Crystal	Symmetry	Method	Result
Ta2MnFe3	R-3m	DFT (r2SCAN)	resistivity times mean free path along worst axis 12.6 ×10⁻¹⁶ Ω m²; spin polarisation of current -24 %
Hf3RuAl3Ge2	P-62m	DFT (r2SCAN)	resistivity times mean free path along worst axis 24.5 ×10⁻¹⁶ Ω m²; spin polarisation of current -5 %
ScMgZr2	P4/mmm	DFT (r2SCAN)	resistivity times mean free path along worst axis 38.8 ×10⁻¹⁶ Ω m²
Hf4PdZn	Cmmm	DFT (r2SCAN)	resistivity times mean free path along worst axis 27.0 ×10⁻¹⁶ Ω m²
CeAm2N3	Immm	DFT (r2SCAN)	resistivity times mean free path along worst axis 55.5 ×10⁻¹⁶ Ω m²; spin polarisation of current 81 %
HfRh5P	P4/mmm	DFT (r2SCAN)	resistivity times mean free path along worst axis 12.7 ×10⁻¹⁶ Ω m²
V2Rh2Pd	P4/mbm	DFT (r2SCAN)	resistivity times mean free path along worst axis 32.5 ×10⁻¹⁶ Ω m²
Sc2Cu2Zn	Immm	DFT (r2SCAN)	resistivity times mean free path along worst axis 13.2 ×10⁻¹⁶ Ω m²; spin polarisation of current 0.0 %